CsKSnF$_{6}$ in P312, No. 149 / r²SCAN with spin–orbit coupling / valence-band spin-splitting energy: 0.00 meV / CB spin splitting: 0.00 meV
CeAgSi$_{2}$ in Cmcm, No. 63 / r²SCAN / main component V$_{zz}$ of the EFG tensor at Ag: -3.27 ×10²¹ V/m² / η of the EFG at Ag: 0.28